DFT results

1. Au3Pt2Y (space group P-62m): r²SCAN magnetic moment 0.00 μB/formula unit
2. TiFrSe2 (space group C2/c): r2SCAN+rVV10 total magnetic moment 0.00 μB/formula unit
3. CsCuTe2S2 (space group P212121): r²SCAN magnetic moment per formula unit 0.00 μB
4. SrBiO3 (space group P21/c): r²SCAN net moment 0.00 μB/formula unit